DFT-r2SCAN gives ZnIn2As2Se [Imm2] a volume of the conventional unit cell (12 atoms) of 319.6 Å³.
DFT-r2SCAN predicts that CuCl [#87] has a conventional cell volume (16 atoms) of 368.0 Å³.
MACE-MPA-0 (machine-learned potential) gives Mg3FeSi2O8 [Pmc21] a cell volume V (28 atoms) of 307.4 Å³.
DFT-r2SCAN predicts that NaRh₂Al [#225] has a cell volume (16 atoms) of 227.0 Å³ and a volume per atom of 14.19 Å³.